Computed values

crystal  space group  theory  remark  result
LaO₂₄Sc₂Sr₇V₆  C2/m  DFT-r2SCAN  -  cell volume V 947.2 Å³; number of atoms in the cell 80
AuGeYZn₂  I4mm  DFT-PBEsol  -  cell volume V 182.8 Å³; number of formula units Z 2; volume per atom 18.28 Å³
Cu₃In₂Pd₃SbSn  Pm  DFT-PBEsol  -  cell volume V (Z = 1) 175.6 Å³; volume per atom 17.56 Å³
O₆Ra₂SrU  I4/m  DFT-r2SCAN  -  cell volume V (Z = 2) 359.8 Å³
Pb7Zr3O20  Cmmm  DFT-r2SCAN  -  cell volume V 825.0 Å³; number of formula units Z 2
Mg4In2Bi  Cmcm  DFT-r2SCAN  -  cell volume V 705.3 Å³; number of atoms in the cell 28
In4NPAs2  R3m  DFT (LDA)  -  cell volume V (hexagonal axes, 24 atoms) 567.1 Å³
Cu₂Sc₃Zn  P4/mmm  DFT-HSE06  -  cell volume V (Z = 1) 107.5 Å³; volume per atom 17.91 Å³
CaNiPtSi₂  I-4m2  DFT-r2SCAN  -  cell volume V (10 atoms) 162.8 Å³
Mg₂Sb  Fm-3m  revPBE+D3(BJ)  -  cell volume V 304.9 Å³; number of atoms in the cell 12
InPt₂U₂  P4/mbm  DFT-r2SCAN  not the ground state; doubtful  cell volume V 225.6 Å³; number of formula units Z 2
SrSnO3  Cmcm  DFT-PBE  -  cell volume V (Z = 4) 275.2 Å³
In₂IrMg₄Ni  P-6m2  SG4  -  cell volume V (Z = 1) 149.6 Å³; volume per atom 18.70 Å³
PtRu₂  P-3m1  SevenNet-l3i5 (machine-learned potential)  -  cell volume V 87.81 Å³; number of formula units Z 2
ottemannite S₃Sn₂  -  r2SCANh  -  cell volume V 497.6 Å³; number of atoms in the cell 20; volume per atom 24.88 Å³
Ag₂MnO₆W  R3  DFT-r2SCAN  -  cell volume V (hexagonal axes) 375.3 Å³; number of atoms in the cell 30
Ag₂AlAuSc₄  R-3m  r2SCAN+SOC  -  cell volume V (hexagonal axes, Z = 3) 471.7 Å³
BBaGaO₄  P-6  DFT-r2SCAN  -  cell volume V (7 atoms) 90.44 Å³
NbP  I4₁md  DFT-PBE  -  cell volume V 128.1 Å³; number of atoms in the cell 8
AlSiCN  Pmc21  DFT-HSE06  -  cell volume V 165.4 Å³; number of atoms in the cell 16
LaScY₃  C2/c  DFT-r2SCAN  -  cell volume V (40 atoms) 1303 Å³; volume per atom 32.58 Å³
Fe₂NiPt  I4/mmm  EAM (force field)  -  cell volume V (Z = 2) 94.25 Å³
Br₂Cl₂GeNa₂  Cmmm  PET-OMat-S (machine-learned potential)  -  cell volume V (Z = 2) 393.5 Å³
LiZnSb  P4/nmm  MACE-MPA-0 (machine-learned potential)  -  cell volume V (6 atoms) 125.7 Å³
antifluorite Rb₂Te  -  SevenNet-l3i5 (machine-learned potential)  -  cell volume V 637.2 Å³; number of formula units Z 4
Ge3Si  Cm  DFT-PBE  -  cell volume V 549.0 Å³; number of formula units Z 6; volume per atom 22.88 Å³
Hg₃MgTe₄  Cm  MACE-MPA-0 (machine-learned potential)  -  cell volume V 583.6 Å³; number of atoms in the cell 16
chalcopyrite As₂SnZn  -  PBE0  -  cell volume V (Z = 4) 407.0 Å³
Co₂PtTe₆  P-31m  DFT-PBEsol  -  cell volume V (Z = 1) 202.9 Å³
NbRu₂Sc  Fm-3m  SevenNet-l3i5 (machine-learned potential)  -  cell volume V 259.8 Å³; number of formula units Z 4
S₄Se₂Ti₃  P3m1  r2SCAN+D3(BJ)  -  cell volume V 185.9 Å³; number of atoms in the cell 9; volume per atom 20.66 Å³
W2Ta2Si3Ge  Pmm2  PET-OMAD-S (machine-learned potential)  -  cell volume V 122.6 Å³; number of formula units Z 1